First-principles data

N12 gives Na at the Mg position in MgCN₂ (magnesium cyanamide) in R3̄m, rhombohedral (1 out of 16) a substitution energy E_sub of 2.69 eV.
DFT-r2SCAN gives Y2Au4Ga3Al in P-4m2 a density of states at the Fermi level of 0.43 per eV per atom.
r2SCAN+D3(BJ) gives TiMoS₂Se₂ in P3m1, trigonal (uniaxial [112̄0] strain of -1.5%) a strain averaged over the two transverse directions of 0.334 %.
DFT-r2SCAN predicts that WCrB in Pnma, orthorhombic has a V/N of 10.7 Å³/atom.